Simulation summary

compound & space group & case & theory & first-shell K bond distance (max.) [Å] & volume strain ε$_V$ [%] \\
\hline
RbKAg₂Cl₆ & P1̄, triclinic & at 2 GPa & r²SCAN & 3.566 & -10.90 \\